Calculated properties

1. triclinic AgMnPO5 in P-1: r²SCAN volume of the unit cell (16 atoms) 174.2 Å³
2. tetragonal La2Ni3Sb4 in P-4m2: r²SCAN unit cell volume 202.5 Å³, number of formula units Z 1
3. cubic TmRuGa3 in Pm-3m: r²SCAN unit-cell volume 253.9 Å³, number of formula units Z 3
4. trigonal HfSnTiN3 in P3m1: GGA-PBE unit-cell volume (Z = 1) 81.72 Å³, volume per atom 13.62 Å³
5. trigonal Cd2Mg2SSe3 in P3m1: GGA-PBEsol unit-cell volume 210.3 Å³, number of formula units Z 1
6. monoclinic Rb2NaAgTi2O6 in C2: r²SCAN unit-cell volume 365.7 Å³, number of atoms in the cell 24
7. BiSb5Te5Se in P3m1: PBE+D4 cell volume (12 atoms) 368.3 Å³
8. cubic LiMgAs in F-43m: r²SCAN volume of the unit cell (12 atoms) 233.5 Å³
9. rhombohedral lithium hexafluoroniobate (LiNbF6) in R-3: GGA-PBEsol unit cell volume (hexagonal axes, 24 atoms) 357.7 Å³, volume per atom 14.90 Å³
10. Rb3As2Br9 in P-3m1: r²SCAN+rVV10 cell volume (Z = 1) 451.4 Å³
11. MnP-type rhodium germanide: GGA-PBE cell volume V (8 atoms) 124.2 Å³
12. TiGeO4 in Cmmm: SevenNet-0 (machine-learned potential) unit cell volume (12 atoms) 123.0 Å³
13. hexagonal hafnium tribromide (HfBr3) in P6_3/mcm: r²SCAN+rVV10 volume of the unit cell 238.8 Å³, number of atoms in the cell 8
14. Rb3CoCl5 in I4/mcm: r²SCAN+U unit cell volume 1102 Å³, number of atoms in the cell 36
15. rhombohedral Y4Rh2Pt in R-3m: r²SCAN cell volume V (hexagonal axes) 479.4 Å³, number of atoms in the cell 21
16. Be2C in Fm-3m: r²SCAN unit cell volume 80.64 Å³, number of formula units Z 4
17. hexagonal (NH4)2MnF6 in P6_3mc: r²SCAN+U+rVV10 volume of the conventional unit cell (Z = 2) 267.6 Å³
18. FrAuCu2S2 in C2/m: GGA-PBEsol volume of the conventional unit cell 335.2 Å³, number of atoms in the cell 12
19. orthorhombic Pt2Pd2Cd in Immm: GGA-PBEsol cell volume V 154.4 Å³, number of atoms in the cell 10, volume per atom 15.44 Å³
20. NaLiNb2S4 in P-3m1: HSE unit cell volume (8 atoms) 132.7 Å³
21. tetragonal ScTi3P2 in I4mm: GGA-PBEsol cell volume 181.6 Å³, number of formula units Z 2
22. 4H-GeC in P63mc: PET-OMAD-S (machine-learned potential) unit-cell volume (8 atoms) 95.12 Å³, volume per atom 11.89 Å³
23. tetragonal MnPd2Ni in P4/mmm: GGA-PBEsol (remark: not the ground state) cell volume (Z = 1) 53.67 Å³
24. monoclinic Pb3Ge8C in Pm: PET-OMat-S (machine-learned potential) volume of the conventional unit cell 309.1 Å³, number of atoms in the cell 12
25. cubic InAl3P4 in P-43m: GGA-PBE cell volume 177.0 Å³, number of formula units Z 1
26. MgAg5Ga6 in C2/m: r²SCAN+D3(BJ)-ATM cell volume V 407.7 Å³, number of atoms in the cell 24
27. In4AlP5 in I-4m2: MACE-MPA-0+D3(BJ) (machine-learned potential) volume of the conventional unit cell (20 atoms) 493.2 Å³
28. orthorhombic BaEuRu2Ir2Ge4 in C222: HISS conventional cell volume 390.2 Å³, number of formula units Z 2, volume per atom 19.51 Å³
29. monoclinic Zr5Nb in C2/m: HISS volume of the unit cell (12 atoms) 272.2 Å³
30. hcp zinc: r²SCAN cell volume V (2 atoms) 28.68 Å³
31. wurtzite magnesium telluride in P6_3mc: HSE06+D3 unit cell volume 128.2 Å³, number of atoms in the cell 4, volume per atom 32.05 Å³
32. orthorhombic Zn3SeTe2 in Cmc2_1: PBE+D3 cell volume 653.7 Å³, number of atoms in the cell 24, volume per atom 27.24 Å³